First-principles data

r2SCAN+rVV10 gives BaSe3Ta (P63/mmc) an unscreened plasma energy of the conduction electrons of 2.33 eV, a lowest unscreened intraband plasma energy over electric-field directions of 1.61 eV, a lowest volume plasmon energy Ep of 1.19 eV, a width of the transparent window on the high-energy side of the plasmon of 0.00 eV, a solar absorptivity of the opaque material of 68 % and a T_vis of a 10 nm film of 44 %.

r2SCAN meta-GGA predicts that Pd4PtZr2 (C2/m) has an unscreened plasma energy of the conduction electrons of 3.68 eV, a lowest unscreened intraband plasma energy over electric-field directions of 3.29 eV, a lowest volume plasmon energy Ep of 10.04 eV, a solar absorptivity of the opaque material of 48 %, a T_vis of a 10 nm film of 24 % and an energy width ΔE of the hyperbolic window of 0.00 eV.